Simulation summary

Task: estimate the r2SCAN+rVV10 with HSE06 band edges result for P-3m1 MgCl2(0001) on Fdd2 PdF4(100).
Answer: valence band lineup (film measured from the substrate) 1.51 eV and conduction band lineup (film measured from the substrate) 5.56 eV

Q: What does r2SCAN+rVV10 give for BiMnSe<sub>3</sub> (P2<sub>1</sub>/m, #11)?
A: The principal EFG component V<sub>zz</sub> at the Bi site is 5.04 ×10²¹ V/m², the Bi quadrupolar asymmetry parameter η<sub>Q</sub> is 0.73, the Bi quadrupolar coupling magnitude is 51.4 MHz, the highest NQR transition frequency for Bi is 8.19 MHz, the principal EFG component V<sub>zz</sub> at the Mn site is 0.95 ×10²¹ V/m² and the Mn quadrupolar asymmetry parameter η<sub>Q</sub> is 0.97.

Q: What does r2SCAN+rVV10 give for the (100) facet of Sr<sub>4</sub>Bi<sub>3</sub> (I-43d, #220)?
A: The vacuum work function is 2.80 eV.

Task: estimate the r2SCAN result for LaZn<sub>4</sub> (Cmcm, #63).
Answer: electron–phonon mass-enhancement parameter λ 0.55, relative contribution of the three lowest phonon branches to λ 30 %, critical temperature for superconductivity 1.1 K, superconducting Tc from anisotropic theory 1.2 K, Tc (McMillan) 1.3 K and critical temperature T<sub>c</sub> estimated with the Allen–Dynes equation 1.3 K

Task: estimate the r2SCAN result for AcScGa<sub>2</sub>O<sub>6</sub> (R-3, #148).
Answer: cell volume per atom 14.0 Å³/atom

Task: estimate the HSE06 result for RbIrCl<sub>6</sub> (R-3m, #166).
Answer: largest absolute integrated magnetization in any Ir atomic sphere 0.99 μ_B

Q: What does r2SCAN give for Cu6MnWSe8 (P-4m2)?
A: The 4p-projected electron count per Se site in the occupied bands is 4.6 and the barycentre of the filled part of the Se 4p band referenced to the Fermi energy is -3.82 eV.

Q: What does r2SCAN give for Mg2PdGa3 (P63/mmc)?
A: The N_4d(E<sub>F</sub>) of Pd in states/(eV·Pd atom) is 0.12, the N_4s(E<sub>F</sub>) of Ga in states/(eV·Ga atom) is 0.067 and the N_4p(E<sub>F</sub>) of Ga in states/(eV·Ga atom) is 0.25.

Task: estimate the r2SCAN+rVV10 result for C<sub>10</sub>H<sub>8</sub>BrS<sub>8</sub> (C2/c, #15).
Answer: onset of interband transitions 0.53 eV, solar absorptance of an opaque sample 85 %, visible light transmittance of a 10 nm film 91 %, energy width ΔE of the hyperbolic window 0.41 eV and avg. Im ε<sub>inter</sub> for λ from 800 to 2500 nm 2.2

Task: estimate the r2SCAN result for ScAgZnIn (F-43m, #216).
Answer: modulus of rigidity (G) 32.2 GPa, elastic modulus (E) 86.2 GPa, Poisson's ratio ν 0.34, ρ<sub>calc</sub> 7.46 g/cm³, incompressibility K 89.6 GPa and Ranganathan–Ostoja-Starzewski anisotropy index 2.8

Task: estimate the r2SCAN result for Y5Rh5Ga (Cmcm).
Answer: mean net atomic charge of Y from Bader analysis 1.61 e, mean net atomic charge of Rh from Bader analysis -1.61 e and mean net atomic charge of Ga from Bader analysis 0.01 e

Task: estimate the r2SCAN result for Sr<sub>2</sub>ZnGaN (P2<sub>1</sub>/m, #11).
Answer: elastic modulus c<sub>11</sub> 73.9 GPa, elastic modulus c<sub>12</sub> 32.6 GPa, elastic modulus c<sub>13</sub> 29.6 GPa, elastic modulus c<sub>22</sub> 73.7 GPa, elastic modulus c<sub>23</sub> 29.1 GPa and elastic modulus c<sub>33</sub> 63.8 GPa

Task: estimate the HSE06 result for a missing O atom in Ca<sub>6</sub>HfO<sub>8</sub> (Fm-3m, #225) (on the 24e position, fractional coordinates 0.22, 0, 0) (remark: further charges may be stable).
Answer: charge-state transition level (+2/+1) referenced to the VBM 2.82 eV, charge-state transition level (+2/+1) under the CBM 3.02 eV, charge-state transition level (+1/0) referenced to the VBM 4.21 eV and charge-state transition level (+1/0) under the CBM 1.64 eV

Task: estimate the r2SCAN result for Nb2O2F3 (C2/c).
Answer: gravimetric heat capacity (T = 300 K) 0.513 J g⁻¹ K⁻¹

Task: estimate the r2SCAN result for the (331) facet of FeNi<sub>7</sub> (Fm-3m, #225).
Answer: surface energy σ 2.49 J m⁻²

Task: estimate the r2SCAN+rVV10 result for Pmc21 AlGaN2(010) [wurtzite (10-10)] on P42/mnm MnF2(100).
Answer: work of separation W<sub>sep</sub> 1.83 J m⁻², shortest interfacial contact distance 1.88 Å and interface dipole potential step ΔV -1.29 eV

Task: estimate the HSE06 result for ordered RbHg<sub>0.5</sub>Cd<sub>0.5</sub>Cl<sub>3</sub> (I4/m, #87).
Answer: computed minimum direct energy gap 2.33 eV, computed electronic band gap E<sub>g</sub> with SOC included 2.30 eV and computed minimum vertical band gap in the presence of SOC 2.30 eV

Task: estimate the r2SCAN+rVV10 result for ordered SnS<sub>0.75</sub>Se<sub>0.25</sub>Te (P3m1, #156).
Answer: cell volume per atom 27.9 Å³/atom

Q: What does r2SCAN give for NbV<sub>6</sub>W<sub>2</sub> (P-1, #2)?
A: The magnetic moment is 0.00 μB per atom.

Task: estimate the HSE06 result for the H–Mg complex (H<sub>i</sub>–Mg<sub>Si</sub>) in alpha-quartz SiO<sub>2</sub> (remark: the host may rearrange around Mg_Si–H_i(+1)).
Answer: charge-state transition level (+1/0) referenced to the VBM 1.56 eV and charge-state transition level (+1/0) under the CBM 6.22 eV

Q: What does r2SCAN give for a-SiO<sub>2</sub>/(Ta,Tm)O<sub>x</sub>/a-HfO<sub>2</sub> (Ta:Tm = 50:50 in the interlayer) (remark: a learned potential made the glass)?
A: The threshold voltage shift is -0.049 V, the thickness increment Δt is 2.92 Å and the formation energy per cation from the crystalline oxide is 0.094 eV.

Q: What does r2SCAN give for VCoCuAl (F-43m)?
A: The cell volume per atom is 12.1 Å³/atom.

Q: What does PET-MAD-S 1.6 (machine-learned potential) give for BaSiF6 (R-3m)?
A: The wavenumber of the lowest-lying optical phonon at the Brillouin zone centre (negative if imaginary) is -43.50 cm^-1.

Q: What does r2SCAN+rVV10 give for Na<sub>2</sub>Si<sub>2</sub>O<sub>5</sub>·10H<sub>2</sub>O (C2, #5)?
A: The computed E<sub>gap</sub> is 5.22 eV.

Task: estimate the r2SCAN result for Bi4V2O11 (P21/c).
Answer: magnetic moment 0.00 μB per atom

Q: What does r2SCAN give for Cr<sub>2</sub>Co<sub>3</sub>Zn (P4/mmm, #123)?
A: The average spin moment m<sub>s</sub> per Cr site including the moments it induces is 1.35 μ_B.

Q: What does r2SCAN+SOC give for electron transport in NbVO<sub>5</sub> (Pnma, #62)?
A: The thermopower at room temperature for a doping level of 1e+18 cm⁻³ is -508 μV K⁻¹, the thermopower at room temperature for a doping level of 1e+19 cm⁻³ is -313 μV K⁻¹, the thermopower at room temperature for a doping level of 1e+20 cm⁻³ is -139 μV K⁻¹ and the thermopower at room temperature for a doping level of 1e+21 cm⁻³ is -45 μV K⁻¹.

Q: What does r2SCAN give for Zr<sub>2</sub>PdCu<sub>3</sub>In<sub>2</sub> (P-4m2, #115)?
A: The unscreened plasma frequency is 4.0 eV, the ⟨v_F²⟩^(1/2) is 0.67 ×10⁶ m/s, the Fermi-level density of states g(E<sub>F</sub>) summed over spin is 0.23 per eV per atom, the electron–phonon mass-enhancement parameter λ is 0.23, the transport electron-phonon coupling constant is 0.26 and the median phonon energy weighted by α_tr²F(ω)/ω is 11 meV.

Task: estimate the r2SCAN+U+rVV10 result for Ni(NO<sub>3</sub>)<sub>2</sub>·2H<sub>2</sub>O (P2<sub>1</sub>/c, #14).
Answer: mass-specific isochoric heat capacity at 298 K 0.944 J g⁻¹ K⁻¹

Task: estimate the r2SCAN+rVV10 result for the Ca<sub>2</sub>SiO<sub>4</sub>(100)/La<sub>2</sub>SiO<sub>5</sub>(100) interface.
Answer: work of separation W<sub>sep</sub> 1.16 J m⁻², shortest interfacial contact distance 2.30 Å and interface dipole potential step ΔV -0.333 eV

Task: estimate the r2SCAN+rVV10 with HSE06 band edges result for P3121 Te(10-10) on R-3m CuCrO2(1-102).
Answer: valence band lineup (film measured from the substrate) 0.824 eV and conduction band lineup (film measured from the substrate) -2.02 eV

Q: What does r2SCAN give for K<sub>3</sub>Cr(CN)<sub>6</sub> (P2<sub>1</sub>/c, #14)?
A: The NN C–N separation is 1.16 Å, the NN Cr–C separation is 2.05 Å and the NN K–N separation is 2.78 Å.